Simulation summary

crystal; symmetry; case; functional; result
RbLiCl2; #63; -; r²SCAN+rVV10; magnetization M 0.00 μB per atom
AlB2N2P; #119; uniaxially strained by -1.2% along [100]; PET-MAD-S 1.6 (machine-learned potential); "mean phonon thermal conductivity κph at a temperature of 300 K 58.21 W/(m K); κL perpendicular to c at 300 K 65.09 W/(m K); c-axis lattice thermal conductivity at 300 K 44.45 W/(m K); directionally averaged lattice thermal conductivity at 300 K without isotope scattering 59.99 W/(m K)"
Zr3N3SCl; #166; -; r²SCAN+rVV10; "sliding barrier ΔE_slide 1.09 meV Å⁻²; sliding energy barrier (higher value if there are two interlayer gaps) 1.09 meV Å⁻²"
RhO(OH); #43; -; r2SCAN; magnetization M 0.00 μB per atom
cryolite-type Na3NiF6; -; -; r²SCAN+U; "calculated density 3.38 g/cc; decomposition energy ΔEd (compound minus competing phases) -5 meV/atom"
delafossite CuRhO2; R-3m; -; r2SCAN; "calculated density 7.04 g/cc; decomposition energy ΔEd (compound minus competing phases) -50 meV/atom; crystal binding energy relative to isolated atoms 4.56 eV per atom"
NaThTeF3; P3m1; wavelength: 1064; at 1064 nm, r²SCAN carried to HSE06's gap by Miller's rule; "effective nonlinear coefficient d_eff at 1064 nm in the optimum phase-matching direction 16.73 pm/V; phase-matched figure of merit d_eff²/n³ at 1064 nm 29.23 pm²/V²; powder SHG coefficient at 1064 nm 13.18 pm/V; largest second-harmonic d coefficient for all-parallel polarisations at a fundamental wavelength of 1064 nm 19.80 pm/V"
LiTlF2; P4/nmm; -; r2SCAN; calculated bandgap energy 3.58 eV